[DFT-PBEsol] Cs4N9I (Im-3), window: 90 400: position of the strongest Raman peak between 90 and 400 cm⁻¹ = 108 cm^-1, scattering efficiency S of the strongest band at Raman shifts from 90 to 400 cm⁻¹ = 1655.3 10⁻⁹ per cm and steradian, total Raman efficiency S_tot in the 90–400 cm⁻¹ window without LO lines = 1706.2 10⁻⁹ per cm and steradian, Raman area ratio A_peak/A_total (strongest peak within 90–400 cm⁻¹ over full spectrum) = 93 %, maximum zone-center phonon frequency without the nonanalytic correction = 2078 cm^-1